Crystal	Space group	Theory	Result
oxygen (O)	#63	PET-OMat-S+D3(BJ) (machine-learned potential)	volume of the conventional unit cell (8 atoms) 104.9 Å³
Ta6C3N	#146	vdW-DF-cx	unit cell volume (hexagonal axes) 376.5 Å³; number of atoms in the cell 30
Au2Ag	#164	PBEsol	cell volume 50.52 Å³; number of atoms in the cell 3
BaSrF4	#166	vdW-DF3-opt2	unit-cell volume (hexagonal axes) 322.2 Å³; number of formula units Z 3
Ce3B2N4	Immm	r²SCAN	volume of the unit cell 233.1 Å³; number of atoms in the cell 18; volume per atom 12.95 Å³
Ca2MgNi9	#166	r²SCAN	unit cell volume (hexagonal axes, 36 atoms) 493.2 Å³
ordered Ba0.4Ca0.6O	#12	r²SCAN+rVV10	cell volume V (160 atoms) 2597 Å³
FeCo2As2O9	I4cm	PBE+U	cell volume V 828.2 Å³; number of atoms in the cell 56
SrSnN2	#166	r²SCAN	unit cell volume (hexagonal axes) 173.3 Å³; number of formula units Z 3
Bi(N3)3	P-1	r²SCAN+rVV10	volume of the unit cell 268.8 Å³; number of formula units Z 2; volume per atom 13.44 Å³
InAl2N3	#186	r²SCAN+rVV10	unit cell volume 143.9 Å³; number of formula units Z 2
TaWC2	R-3m	r²SCAN	unit cell volume (hexagonal axes, Z = 3) 128.6 Å³; volume per atom 10.72 Å³
W2Be3Si	R-3m	r²SCAN	cell volume V (hexagonal axes, 18 atoms) 196.4 Å³
ordered In0.3Ga0.5Al0.2As	#6	PET-OMat-S (machine-learned potential)	unit cell volume (20 atoms) 508.7 Å³
WCu3	Pmm2	MACE-MPA-0 (machine-learned potential)	volume of the unit cell (Z = 1) 52.42 Å³
SnSeTe	P63mc	LDA	unit-cell volume 159.8 Å³; number of formula units Z 2; volume per atom 26.64 Å³
K2NiF4-type calcium orthogermanate	#139	HSE06	conventional cell volume 163.0 Å³; number of formula units Z 2
Pb4S3Se	#166	PBEsol	unit-cell volume (hexagonal axes) 632.6 Å³; number of formula units Z 3
Ta2MoPd	#225	LDA	volume of the conventional unit cell (Z = 4) 255.9 Å³
ScTiIr2	P4/mmm	PBEsol	conventional cell volume (Z = 1) 61.94 Å³
Fe2MoAl	#225	r²SCAN	cell volume V (16 atoms) 207.5 Å³
CaMn2F6	#12	r²SCAN	cell volume V 435.2 Å³; number of formula units Z 4; volume per atom 12.09 Å³
K2CdZrO4	#82	r²SCAN	conventional cell volume (16 atoms) 297.4 Å³
Mn4FePtNi4	#99	r²SCAN	unit cell volume (10 atoms) 126.6 Å³; volume per atom 12.66 Å³
GePoS	#11	rev-vdW-DF2	volume of the conventional unit cell 151.9 Å³; number of formula units Z 2
BaPdZnSb2	#129	PBEsol	volume of the conventional unit cell 243.8 Å³; number of formula units Z 2
LaAgGa2Al	#44	SevenNet-l3i5 (machine-learned potential)	unit cell volume (Z = 2) 212.9 Å³; volume per atom 21.29 Å³
HfTa2Ru2B2	Cmmm	r²SCAN	unit cell volume (Z = 2) 184.7 Å³; volume per atom 13.19 Å³
ordered PbSnS1.5Se0.5	#160	HSE06	unit cell volume (hexagonal axes) 633.6 Å³; number of atoms in the cell 24
D03-ordered triiron aluminide	-	SCAN	unit cell volume 190.6 Å³; number of atoms in the cell 16; volume per atom 11.92 Å³
TaNb2W3	#123	r²SCAN	unit cell volume (Z = 1) 100.9 Å³; volume per atom 16.81 Å³
InAuSb2	#160	PBE+D3(BJ)	unit cell volume (hexagonal axes) 386.3 Å³; number of atoms in the cell 12